{"formula": "CuK2Br2Cl", "sg": "Cmcm", "xc": "r2SCAN+rVV10", "formation enthalpy [eV atom⁻¹]": -1.47}
{"formula": "In2Ag3", "sg": "Fddd", "xc": "r²SCAN", "formation enthalpy [eV atom⁻¹]": 0.02}
{"formula": "RbKCl2F2", "sg": "I4mm", "xc": "r2SCAN shifted to the HSE06 gap", "refractive index at 589 nm (E ⊥ c)": 1.46, "nc(589 nm)": 2.08}
{"formula": "In4Pd5Ti", "sg": "P4/mmm", "xc": "r²SCAN", "volume [A^3/atom]": 17.1}
{"formula": "In3ScS6", "sg": "P2_1/m", "case": "temperature: 300 K", "xc": "r²SCAN", "Λ_median of heat-carrying phonons [nm]": 10, "thermal-conductivity-weighted median phonon group velocity [km/s]": 2.2, "median phonon scattering time for heat-carrying modes [ps]": 4.2}
{"formula": "VF4", "sg": "P21/c", "xc": "r²SCAN", "shear modulus μ [GPa]": 18, "E [GPa]": 41}
{"formula": "Zn(HF)F2·H2O", "sg": "Cmc2_1", "xc": "HSE06+D3", "formation enthalpy [eV atom⁻¹]": -1.72}
{"formula": "Sc5As2", "sg": "C2/c", "xc": "r²SCAN", "TMF [K]": 121, "Weiss temperature [K]": 120}